r2SCAN+rVV10 run on Pnma Ca2Si(001) on C2/c LiTa3O8(110) finished: W_sep = 1.43 J m⁻², smallest cross-interface atomic separation = 2.24 angstrom
r2SCAN+rVV10 run on Pm-3m YPd3(110) on I-42d AgInS2(110) (remark: this method failed a lab check: work of separation) finished: W_sep = 2.10 J m⁻²
r2SCAN+rVV10 run on I4/mmm SrO2(001) on F-43m BN(110) finished: W_sep = 0.41 J m⁻², smallest cross-interface atomic separation = 2.58 angstrom, interface dipole = -0.11 eV
r2SCAN+rVV10 run on tetragonal TaP (103) grown on cubic In2O3 (110) (remark: this method failed a lab check: work of separation) finished: W_sep = 1.49 J m⁻²